Simulation summary

We ran r2SCAN on Cu2ZnF8 (space group P21/c) and found that its Cu–F nearest-neighbor distance is 1.75 Å and its Zn–F nearest-neighbor distance is 1.98 Å.

We ran PET-OMAD-S (machine-learned potential) on CaAg5In (space group I-4m2) and found that its elastic constant C44 is 18.64 GPa, its isotropic Poisson ratio (VRH) is 0.352, its polycrystalline P-wave velocity is 3.663 km s⁻¹, its transverse wave speed cT in a polycrystalline solid is 1.753 km s⁻¹ and its elastic-constant Debye temperature TD is 217.9 K.

When Sr2IrH5 (space group I4mm) is calculated with LDA (remark: without LO-TO splitting), the highest optical phonon frequency at Γ is 1971 cm⁻¹.

When the (100) surface of Ti2Al3 (space group I4/mmm) (7.0 Å film) is calculated with r2SCAN, the surface energy γ is 1.66 J m-2.

We ran r2SCAN on Zr2GaAl5 (space group Pbam) (remark: metallic, and in good metals electrons carry most of the heat) and found that its bulk/shear modulus ratio is 1.61, its longitudinal wave velocity is 6.54 km s⁻¹, its sound velocity vT (shear mode) is 3.81 km s⁻¹, its average elastic wave velocity vm is 4.23 km s⁻¹, its Debye temperature is 490 K and its minimum lattice contribution to the thermal conductivity is 1.2 W/(m K).

We ran r2SCAN on BaB2S4 (space group P21/c) (at 300 K) and found that its median group speed of heat-carrying modes in the direction of best heat conduction is 1.8 km s⁻¹ and its median lifetime of heat-carrying phonons along the direction of highest thermal conductivity is 13 ps.

We ran r²SCAN with HSE06 band edges on germanium on the boron site in zinc-blende BAs (remark: further charges may be stable) and found that its (+/0) CTL above the VBM is 1.79 eV and its (+/0) CTL below the CBM is 0.04 eV.

When LaPd3P (space group Aea2) is calculated with HSE06, the calculated band-gap energy is 0.00 eV.

We ran MACE-MPA-0 (machine-learned potential) on CeZnPO (space group R-3m) and found that its average volume per atom is 17.7 Å^3/atom.

When SnBrI3 (space group P21) is calculated with rVV10 (remark: doubtful), the electron effective mass m* is 1.04 m₀.

We ran HSE06+D3 on SnGeSe2 (space group R3m) and found that its magnetic moment per atom is 0.00 μ_B/atom.

When LuScCoSi2 (space group C2/m) is calculated with r2SCAN, the site-projected magnetic moment of Sc is 0.06 μ_B.

When Nb2Te3 (space group P21/m) is calculated with r2SCAN, the real permittivity ε′ at 633 nm is 11 and the imaginary permittivity ε″ at 633 nm is 13.

We ran r²SCAN+U on Cs2LiCoO4 (space group Fddd) and found that its O-site Vzz is 7.91 ×10²¹ V/m², its quadrupole asymmetry parameter for oxygen is 0.52, its O quadrupolar coupling constant CQ (absolute value) is 4.90 MHz and its max. NQR freq. (O) is 1.40 MHz.

When BaTaSe3 (space group P63/mmc) is calculated with r²SCAN+rVV10, the per-atom electron population of the occupied Ba(5p) states is 6.0, the EF-referenced center of mass of the occupied Ba 5p partial DOS is -14.40 eV, the per-atom electron population of the occupied Ta(5d) states is 3.8, the per-atom electron population of the occupied Se(4p) states is 4.8 and the EF-referenced center of mass of the occupied Se 4p partial DOS is -3.75 eV.

When La3AgN3 (space group P4/mmm) is calculated with r2SCAN, the bandwidth of hyperbolic dispersion is 0.34 eV and the mean imaginary part of the interband dielectric function from 800 to 2500 nm is 6.5.

When RhSb2 (space group Pnnm) is calculated with r2SCAN, the second-order elastic constant C11 is 197 GPa, the second-order elastic constant C12 is 73.1 GPa, the second-order elastic constant C13 is 103 GPa, the second-order elastic constant C22 is 256 GPa, the second-order elastic constant C23 is 54.5 GPa and the second-order elastic constant C33 is 133 GPa.

We ran r2SCAN on Ca3LaRh (space group C2/m) and found that its second-order elastic constant C44 is 13.1 GPa, its second-order elastic constant C55 is 12.5 GPa, its second-order elastic constant C66 is 11.3 GPa, its second-order elastic constant C15 is 7.2 GPa, its second-order elastic constant C25 is -0.4 GPa and its second-order elastic constant C35 is 4.6 GPa.

When the vanadium vacancy in BaAg2MgV2O8 (space group P-3) (μi fixed by the host's decomposition phases) is calculated with r²SCAN with HSE06 band edges, the energy of defect formation with the Fermi level at the gap centre is 5.18 eV.

We ran r²SCAN+rVV10 on amorphous Ga8Ge25Te67 (remark: a learned potential made the glass) and found that its density d is 5.39 g/cm^3.

When LiBaMnO3 (space group Cmcm) is calculated with r²SCAN + SOC, the MAE per unit volume is 1.06 MJ/m³ and the magnetocrystalline anisotropy (MCA) is 0.51 meV per magnetic atom.

We ran HSE06 + SOC on RhAsO4 (space group I41md) and found that its intrinsic thermopower at 900 K with a scattering rate proportional to the density of states is -834 μV/K.

When Cd2ZnS3 (space group Imm2) is calculated with r2SCAN, the me*[010] is 0.17 m₀, the conduction-band effective mass along a is 0.18 m₀ and the electron m* (∥ c) is 0.18 m₀.

Measurements on SnS2 (P-3m1) find a density of 4.47 g/cm³ and a bulk modulus of 27.9 GPa. We ran r²SCAN+rVV10 on SnS2 (space group R-3m) and found that its modulus of elasticity in shear is 23.0 GPa, its modulus of elasticity is 56.7 GPa, its negative ratio of transverse to axial strain is 0.23, its ρ_calc is 4.38 g/cm^3, its modulus of hydrostatic compression is 25.0 GPa and its universal elastic anisotropy index is 5.1.